Simulation summary

Sc$_{5}$Si$_{2}$S$_{2}$ in Cmce / r2SCAN / volume of the conventional unit cell 652.3 Å³ / number of formula units Z 4
GaHgZnNaO$_{4}$ in I$\bar{4}$ / HSE06 / volume of the conventional unit cell 220.7 Å³ / number of atoms in the cell 16